{"formula": "ScAl3N4", "sg": "Cm", "xc": "r²SCAN", "volume of the unit cell [Å³]": 181.6, "number of formula units Z": 2, "volume per atom [Å³]": 11.35}
{"formula": "O4Pb2Ti", "sg": "I4/mmm", "xc": "r²SCAN", "volume of the unit cell [Å³]": 196.8, "number of atoms in the cell": 14, "volume per atom [Å³]": 14.06}
{"formula": "SiC (silicon carbide)", "sg": "R-3m", "xc": "PBE+D3", "volume of the unit cell (hexagonal axes) [Å³]": 131.5, "number of atoms in the cell": 12, "volume per atom [Å³]": 10.96}
{"formula": "Rb2Se5Si2", "sg": "C2/c", "xc": "r²SCAN", "volume of the unit cell [Å³]": 2360, "number of atoms in the cell": 72, "volume per atom [Å³]": 32.78}
{"formula": "RhTi3Zn2", "sg": "P4mm", "xc": "vdW-DF3-opt1", "volume of the unit cell (Z = 1) [Å³]": 89.49}
{"formula": "AuCuSn8", "sg": "C222", "xc": "GGA-PBE", "volume of the unit cell (20 atoms) [Å³]": 519.1}
{"formula": "Au2In3Sn", "sg": "R3m", "xc": "PET-OMAD-S (machine-learned potential)", "volume of the unit cell (hexagonal axes, Z = 3) [Å³]": 425.4, "volume per atom [Å³]": 23.63}
{"formula": "Br2Cl4PtRa", "sg": "C2", "xc": "mBEEF", "volume of the unit cell [Å³]": 490.2, "number of formula units Z": 2}
{"formula": "GaInSSe", "sg": "R3m", "xc": "r²SCAN", "remark": "doubtful: the cell's symmetry or starting geometry may have kept it from a lower structure", "volume of the unit cell (hexagonal axes, 12 atoms) [Å³]": 265.8, "volume per atom [Å³]": 22.15}
{"formula": "ScPdCuSn", "sg": "F-43m", "xc": "r²SCAN", "volume of the unit cell [Å³]": 270.2, "number of formula units Z": 4}
{"formula": "GaLaMg2O5", "sg": "P21/c", "xc": "r²SCAN", "volume of the unit cell [Å³]": 398.9, "number of formula units Z": 4}
{"formula": "CuFe5O8", "sg": "R-3m", "xc": "r²SCAN+U", "volume of the unit cell (hexagonal axes, 42 atoms) [Å³]": 445.2, "volume per atom [Å³]": 10.60}
{"formula": "K2O2Zn", "sg": "I4/mmm", "xc": "GGA-PBEsol", "volume of the unit cell [Å³]": 198.5, "number of formula units Z": 2}
{"formula": "Ba12Lu22AgInO48", "sg": "P1", "xc": "r²SCAN", "volume of the unit cell (84 atoms) [Å³]": 1257}
{"formula": "Pt2B", "sg": "P-3m1", "xc": "r²SCAN+rVV10", "volume of the unit cell [Å³]": 39.12, "number of formula units Z": 1}
{"formula": "AgCdSb", "sg": "F-43m", "xc": "LDA", "volume of the unit cell (12 atoms) [Å³]": 272.9}